Calculated properties

Compound  Space group  System  Functional  Result
Pu-Pb compound Pu₃Pb  Pm-3m  -  r2SCAN  distance to the convex hull 0.0 meV per atom; E_coh per atom 3.60 eV/atom; DOS(EF) 2.31 per eV per atom; Sommerfeld constant without mass enhancement 21.84 mJ/(mol K²); crystal density 13.97 g cm⁻³; formation enthalpy with spin-orbit coupling -0.410 eV/atom
SrBaAgBi  F-43m  -  r2SCAN  frequency of the lowest Γ-point optical mode (negative values denote imaginary frequencies) 52.66 1/cm; direction-averaged CLTE at 300 K 19.64 10⁻⁶/K; mean Gruneisen parameter ⟨γ⟩ (300 K) 1.581; CP(T = 300 K) 101.52 J/(mol K); entropy at 298.15 K 216.96 J/(mol K)
NiPdPt  Cmcm  -  r2SCAN  distance to the convex hull 46 meV per atom; E_coh per atom 4.86 eV/atom; DOS(EF) 0.79 per eV per atom; Sommerfeld constant without mass enhancement 5.61 mJ/(mol K²); crystal density 14.36 g cm⁻³; formation enthalpy with spin-orbit coupling -0.040 eV/atom
MgVO3  Cmcm  -  harmonic phonons (r2SCAN+U, with PBEsol+U's Born charges)  high-to-low edge ratio of the lowest vibrational band gap in r2SCAN with a Hubbard U correction (1 if no gap exists) 1.32; zero-point vibrational energy (ZPVE) calculated with r2SCAN+U 77.2 meV per atom; lattice vibrational entropy at 298 K from r²SCAN+U harmonic phonons 82.5 J/(mol K); r2SCAN+U harmonic constant-volume heat capacity at 298 K 89.0 J/(mol K)
ordered Hf₀.₅Zr₀.₅VSi  I4mm  -  PBEsol+DMFT  linear specific heat coefficient γ 4.653 mJ/(mol K²)
ClHoO₃Se  Pnma  -  r2SCAN  vibrational entropy at 50 K 19.2 J/(mol K); vibrational entropy at 100 K 54.6 J/(mol K); vibrational entropy at 200 K 115.2 J/(mol K); vibrational entropy at 298 K 159.6 J/(mol K); vibrational entropy at 600 K 251.4 J/(mol K); vibrational entropy at 1000 K 324.6 J/(mol K)
ordered SrIn₀.₅Ga₁.₅  Cm  -  r2SCAN  distance to the convex hull 61 meV per atom; E_coh per atom 2.96 eV/atom; DOS(EF) 0.18 per eV per atom; Sommerfeld constant without mass enhancement 1.26 mJ/(mol K²); crystal density 5.51 g cm⁻³
LaPdAl4Ge2  R-3m  -  r2SCAN  distance to the convex hull 0.0 meV per atom; E_coh per atom 4.41 eV/atom; DOS(EF) 0.20 per eV per atom; Sommerfeld constant without mass enhancement 3.68 mJ/(mol K²); crystal density 5.06 g cm⁻³
strontium nickel oxide Sr₃Ni₂O₆  I4/mmm  -  r2SCAN+U  distance to the convex hull 55 meV per atom; DOS(EF) 0.28 per eV per atom; Sommerfeld constant without mass enhancement 7.3 mJ/(mol K²); crystal density 5.43 g cm⁻³
Ir-Fe compound Ir₃Fe  Cmcm  +1% (001) biaxial strain  PBEsol+DMFT  linear specific heat coefficient γ 18.792 mJ/(mol K²)
GeLaOPd  P4/nmm  -  PBEsol+DMFT  linear specific heat coefficient γ 2.260 mJ/(mol K²)
Li-Nb-Co-Al compound LiNbCoAl  P4₂/mmc  -  PBEsol+DMFT  linear specific heat coefficient γ 10.660 mJ/(mol K²)